r²SCAN+D4 predicts that bayerite Al(OH)3 (P21/c) has a cell volume V of 200.5 Å³, a number of atoms in the cell of 28 and a volume per atom of 7.160 Å³.